At the DFT-r2SCAN level, B2 CoBe shows a conventional cell volume of 17.04 Å³ and a number of formula units Z of 1.